First-principles data

TaAs in I41md / r2SCAN+rVV10 / D_calc: 12.35 g/cc / E_coh: 6.36 eV/atom / Fermi-level density of states: 0.044 per eV per atom
trigonal Sc₂InN₃ in P3̄m1, 8 GPa / mBEEF / mean atomic volume: 11.5 Å^3/atom
zinc-blende gallium monoarsenide, Sn substitutional on Ga, at the defect's most favorable μ limit / r2SCAN with HSE06 band edges (remark: further charges may be stable) / ΔHf (EF = E_VBM + Eg/2): 0.29 eV
monoclinic Tl₂BrF₃ in C2/m / r2SCAN+rVV10 / ΔEf: -1.72 eV/atom